First-principles data

Q: What does Boltzmann equation in r²SCAN, with Al's mass set to 69.7 give for orthorhombic Ba5Al6O14 in Cmc21 (temperature: 300, mass of: Al, mass: 69.7)?
A: The r2SCAN Boltzmann-transport lattice thermal conductivity κ_lat at room temperature, averaged over x, y and z, with the mass of one element artificially changed is 2.76 W m⁻¹ K⁻¹, the phonon thermal conductivity κph in the highest-κ direction at room temperature, from the Boltzmann equation with r2SCAN and a modified mass for one element is 3.06 W m⁻¹ K⁻¹, the lattice thermal conductivity along the least conductive direction at room temperature (BTE, r2SCAN, one element's atomic mass modified) is 2.55 W m⁻¹ K⁻¹, the κL,max/κL,min at room temperature (r²SCAN, BTE, mass of one element modified) is 1.20, the direction-averaged κL at room temperature without isotope scattering (r2SCAN phonon BTE, modified atomic mass for one element) is 2.77 W m⁻¹ K⁻¹ and the mean relative phonon linewidth at room temperature (BTE, r2SCAN, one element's mass changed) is 1.73 %.

Task: estimate the Boltzmann equation in r²SCAN, with Mg's mass set to 51.7 result for cubic Mg3ZnSe4 in P-43m (temperature: 300, mass of: Mg, mass: 51.7).
Answer: r2SCAN Boltzmann-transport lattice thermal conductivity κ_lat at room temperature, averaged over x, y and z, with the mass of one element artificially changed 14.19 W m⁻¹ K⁻¹, phonon thermal conductivity κph in the highest-κ direction at room temperature, from the Boltzmann equation with r2SCAN and a modified mass for one element 14.19 W m⁻¹ K⁻¹, lattice thermal conductivity along the least conductive direction at room temperature (BTE, r2SCAN, one element's atomic mass modified) 14.19 W m⁻¹ K⁻¹, κL,max/κL,min at room temperature (r²SCAN, BTE, mass of one element modified) 1.00, direction-averaged κL at room temperature without isotope scattering (r2SCAN phonon BTE, modified atomic mass for one element) 14.91 W m⁻¹ K⁻¹ and mean relative phonon linewidth at room temperature (BTE, r2SCAN, one element's mass changed) 0.88 %

Task: estimate the Boltzmann equation in r²SCAN+rVV10, with Li's mass set to 107.9 result for LiLuTeS in P3m1 (temperature: 300, mass of: Li, mass: 107.9).
Answer: r2SCAN Boltzmann-transport lattice thermal conductivity κ_lat at room temperature, averaged over x, y and z, with the mass of one element artificially changed 3.43 W m⁻¹ K⁻¹, phonon thermal conductivity κph in the highest-κ direction at room temperature, from the Boltzmann equation with r2SCAN and a modified mass for one element 4.13 W m⁻¹ K⁻¹, lattice thermal conductivity along the least conductive direction at room temperature (BTE, r2SCAN, one element's atomic mass modified) 2.03 W m⁻¹ K⁻¹, κL,max/κL,min at room temperature (r²SCAN, BTE, mass of one element modified) 2.03, direction-averaged κL at room temperature without isotope scattering (r2SCAN phonon BTE, modified atomic mass for one element) 3.50 W m⁻¹ K⁻¹ and mean relative phonon linewidth at room temperature (BTE, r2SCAN, one element's mass changed) 1.91 %